Formula; Space group; Functional; Result
LuYAl2O6; R32; HSE06@PBE; theoretical band gap 7.26 eV
TlSbSe2; R-3m; r2SCAN+rVV10; "density ρ 7.13 g/cm^3; cohesive energy of the solid 3.02 eV/atom; electronic density of states at the Fermi level N(EF) 0.002 per eV per atom"